DFT results

Q: What does r²SCANh give for tetragonal LuO6SbSr2 (I4/m, #87)?
A: The volume of the conventional unit cell is 273.0 Å³ and the number of formula units Z is 2.